Simulation summary

PaBaTl2Se4 in P2/m, No. 10
functional: r2SCAN+rVV10
formation energy from the elements: -1.35 eV atom⁻¹

Ga6PdLa in P4/mmm, No. 123
functional: DFT-r2SCAN
formation energy from the elements: -0.58 eV atom⁻¹